First-principles data

When MgZn<sub>2</sub>TeO<sub>6</sub> (C2/c, #15) is calculated with r2SCAN, the m* of holes at 19° from the normal to (100) is 1.9 m₀, the hole effective mass at 19 degrees from the crystallographic c direction is 6.5 m₀ and the hole effective mass along b is 16 m₀.
When P-3m1 Sb<sub>2</sub>Te(0001) grown on P-3m1 SrZn<sub>2</sub>As<sub>2</sub>(0001) is calculated with r2SCAN+rVV10 (remark: this method failed a lab check: work of separation), the work per unit area to separate the interface into two free surfaces is 0.605 J/m^2.